Calculated properties

Compound & Symmetry & Case & Functional & Remark & Result \\
\hline
monoclinic CoV$_2$S$_6$ (cobalt vanadium sulfide) & C2/m, No. 12 & on the lattice of MnV2S6 & DFT (LDA) & - & DOS within ~0.2 eV of E$_F$ 0.620 states/eV per atom; DOS spin polarization near E$_F$ 16.74 %; largest local spin magnetic moment μ$_{spin}$ 0.171 Bohr magnetons \\
monoclinic PtNiGeSi & Pm, No. 6 & - & DFT (r2SCAN) & - & DOS within ~0.2 eV of E$_F$ 0.254 states/eV per atom \\
rhombohedral As$_2$Ga$_2$S$_3$Te$_3$ & R3m, No. 160 & -1% biaxial strain in the (0001) plane & TM & doubtful: the average over energy may be far from the value at the Fermi level itself, and can even change the other way & DOS within ~0.2 eV of E$_F$ 0.161 states/eV per atom \\
tetragonal V-Rh compound V$_8$Rh & I4/mmm, No. 139 & +2.4% uniaxial strain along [001], other dimensions held & HSEsol & - & DOS within ~0.2 eV of E$_F$ 0.752 states/eV per atom; E$_{strained}$ − E$_{unstrained}$ 8.359 meV atom⁻¹; σ (uniaxial, tension positive) 8.747 GPa \\
tetragonal Ti-Ta-W compound TiTa$_2$W$_3$ & P4/mmm, No. 123 & - & DFT-PBEsol & - & DOS within ~0.2 eV of E$_F$ 1.032 states/eV per atom; Voigt–Reuss–Hill shear modulus 68.35 GPa; aggregate Young's modulus Y (VRH) 187.3 GPa; elastic stiffness c11 348.0 GPa; elastic stiffness c12 185.3 GPa; elastic stiffness c13 189.2 GPa \\
Sc2SbS & R-3m & on the lattice of Sc2BiS & DFT (r2SCAN) & - & DOS within ~0.2 eV of E$_F$ 0.472 states/eV per atom; ⟨v$_F$⟩ 4.642 10⁵ m/s; Voigt–Reuss–Hill shear modulus 49.30 GPa; aggregate Young's modulus Y (VRH) 120.8 GPa; elastic stiffness c11 128.8 GPa; elastic stiffness c12 34.31 GPa \\
BaNbSb2 & R-3m & - & hybrid DFT (HSE06) & - & DOS within ~0.2 eV of E$_F$ 0.608 states/eV per atom; ⟨v$_F$⟩ 3.708 10⁵ m/s \\
tetragonal Nb-Cu compound NbCu$_4$ & I4/m, No. 87 & - & MS2 & - & DOS within ~0.2 eV of E$_F$ 0.631 states/eV per atom \\
trigonal Nb$_2$TiGeC$_4$ & P3m1, No. 156 & - & DFT-PBEsol & - & DOS within ~0.2 eV of E$_F$ 0.421 states/eV per atom; Voigt–Reuss–Hill shear modulus 46.69 GPa; aggregate Young's modulus Y (VRH) 129.0 GPa; elastic stiffness c11 269.8 GPa; elastic stiffness c12 135.8 GPa; elastic stiffness c13 167.9 GPa \\
rhombohedral ScFe$_6$Ge$_4$ (scandium iron germanide) & R$\bar{3}$m, No. 166 & (0001) face, 6.5 Å film & DFT (r2SCAN) & not the ground state & DOS within ~0.2 eV of E$_F$ 0.612 states/eV per atom; DOS spin polarization near E$_F$ -5.23 %; largest local spin magnetic moment μ$_{spin}$ 2.932 Bohr magnetons \\
tetragonal Ti$_2$CuGe (titanium copper germanide) & P4/mmm, No. 123 & - & optPBE-vdW & - & DOS within ~0.2 eV of E$_F$ 1.019 states/eV per atom; ⟨v$_F$⟩ 2.525 10⁵ m/s \\
monoclinic PbSiGe$_2$ & C2/m, No. 12 & - & DFT (r2SCAN) & - & DOS within ~0.2 eV of E$_F$ 0.060 states/eV per atom \\
tetragonal Li-Hg compound Li$_8$Hg & I4/mmm, No. 139 & - & hybrid DFT (HSE06) & doubtful: the k-mesh, or the interpolation on it, may be too coarse & DOS within ~0.2 eV of E$_F$ 0.324 states/eV per atom \\
trigonal Mg-Ir-Pd compound Mg$_6$IrPd$_2$ & P$\bar{3}$m1, No. 164 & - & LAK & - & DOS within ~0.2 eV of E$_F$ 0.345 states/eV per atom \\
tetragonal Fe-In compound Fe$_5$In & P4/mmm, No. 123 & - & BLYP & - & DOS within ~0.2 eV of E$_F$ 1.063 states/eV per atom; DOS spin polarization near E$_F$ -18.77 %; largest local spin magnetic moment μ$_{spin}$ 2.454 Bohr magnetons \\
TiCrNiAl & F-43m & +2.4% uniaxial strain along [001] & DFT-PBEsol & - & DOS within ~0.2 eV of E$_F$ 1.437 states/eV per atom; ⟨v$_F$⟩ 1.233 10⁵ m/s; DOS spin polarization near E$_F$ -75.40 %; largest local spin magnetic moment μ$_{spin}$ 1.062 Bohr magnetons; E$_{strained}$ − E$_{unstrained}$ 1.231 meV atom⁻¹; σ (uniaxial, tension positive) 1.382 GPa \\
rhombohedral Hf$_5$ZrO$_3$ (hafnium zirconium oxide) & R3, No. 146 & - & DFT-PBEsol & - & DOS within ~0.2 eV of E$_F$ 0.261 states/eV per atom; Voigt–Reuss–Hill shear modulus 104.6 GPa; aggregate Young's modulus Y (VRH) 264.3 GPa; elastic stiffness c11 329.8 GPa; elastic stiffness c12 105.2 GPa; elastic stiffness c13 123.1 GPa \\
monoclinic Ca-Ni-Zn-Al compound CaNi$_3$ZnAl & P2/m, No. 10 & -0.5% uniaxial strain along [100] & HISS & - & DOS within ~0.2 eV of E$_F$ 0.360 states/eV per atom; E$_{strained}$ − E$_{unstrained}$ 0.124 meV atom⁻¹; σ (uniaxial, tension positive) -0.598 GPa \\
tetragonal UNCl (uranium nitride chloride) & P4/nmm, No. 129 & +3% uniaxial strain along [001] & DFT (r2SCAN) & doubtful & DOS within ~0.2 eV of E$_F$ 0.495 states/eV per atom; DOS spin polarization near E$_F$ 100 % \\
trigonal HfMoCN & P3m1, No. 156 & - & DFT-PBEsol & - & DOS within ~0.2 eV of E$_F$ 0.374 states/eV per atom \\
(10$\bar{1}$0) hexagonal Y-Ni-In compound YNi$_2$In surface & P6$_3$/mmc, No. 194 & 7.5 Å film & hybrid DFT (HSE06) & - & DOS within ~0.2 eV of E$_F$ 0.523 states/eV per atom \\
hexagonal Sc-Pt-Al compound ScPt$_2$Al & P6$_3$/mmc, No. 194 & on the lattice of ScPt2Sn & WC & - & DOS within ~0.2 eV of E$_F$ 0.659 states/eV per atom \\
CaMgGa3 & I-4m2 & - & DFT (r2SCAN) & - & DOS within ~0.2 eV of E$_F$ 0.217 states/eV per atom \\
tetragonal Sn$_3$Ge$_2$C & I$\bar{4}$m2, No. 119 & +1% uniaxial strain along [001] & OFR2 & - & DOS within ~0.2 eV of E$_F$ 0.140 states/eV per atom \\